Calculated properties

Q: What does DFT (r2SCAN) give for Zr3CBi [Cmmm, No. 65]?
A: The reflectivity (450 nm) is 40 %, the reflectivity (550 nm) is 46 %, the reflectivity (633 nm) is 48 % and the reflectivity (650 nm) is 49 %.

Task: estimate the DFT (r2SCAN) result for Mg3CaGe2 [C2/m, No. 12].
Answer: reflectivity (450 nm) 55 %, reflectivity (550 nm) 56 %, reflectivity (633 nm) 53 % and reflectivity (650 nm) 53 %

Task: estimate the DFT (r2SCAN) result for Ti3Nb2Pt [Cmmm].
Answer: reflectivity (450 nm) 56 %, reflectivity (550 nm) 61 %, reflectivity (633 nm) 61 % and reflectivity (650 nm) 62 %

Task: estimate the DFT (r2SCAN) result for Zn10CuPt6 [P-31m, No. 162].
Answer: reflectivity (450 nm) 55 %, reflectivity (550 nm) 65 %, reflectivity (633 nm) 75 % and reflectivity (650 nm) 77 %

Task: estimate the DFT (r2SCAN) result for PbAgNd [P63mc, No. 186].
Answer: reflectivity (450 nm) 47 %, reflectivity (550 nm) 54 %, reflectivity (633 nm) 56 % and reflectivity (650 nm) 57 %

Q: What does DFT (r2SCAN) give for ZrRhCuSn [F-43m]?
A: The reflectivity (450 nm) is 48 %, the reflectivity (550 nm) is 49 %, the reflectivity (633 nm) is 45 % and the reflectivity (650 nm) is 46 %.

Q: What does DFT (r2SCAN) give for Y2LaSrS4 [P2/m, No. 10]?
A: The reflectivity (450 nm) is 9 %, the reflectivity (550 nm) is 41 %, the reflectivity (633 nm) is 58 % and the reflectivity (650 nm) is 62 %.

Q: What does DFT (r2SCAN) give for Co4Hf5 [C2/m, No. 12]?
A: The reflectivity (450 nm) is 55 %, the reflectivity (550 nm) is 59 %, the reflectivity (633 nm) is 58 % and the reflectivity (650 nm) is 58 %.